First-principles data

BaPtI4 (I4/mcm) was studied in r2SCAN, where its unit-cell volume equals 977.8 Å³ and its number of atoms in the cell equals 24.
Within PBE+D3, BaSrTi2O6 (BST50) (Fm-3m) is found to have a unit cell volume of 494.0 Å³ and a number of atoms in the cell of 40.